Simulation summary

With r2SCAN+rVV10, we obtain for BaLaAgTe3 (P21/m) a bulk modulus B0 of 35 GPa.